First-principles data

| Compound | Symmetry | Method | Result |
|---|---|---|---|
| Bi₂GaZr₆ | P6̄2m, #189 | r2SCAN meta-GGA | unit cell volume (9 atoms) 205.6 Å³ |
| Ca3Rh2O6 | C2/m | r2SCAN meta-GGA | volume of the conventional unit cell (22 atoms) 275.4 Å³ |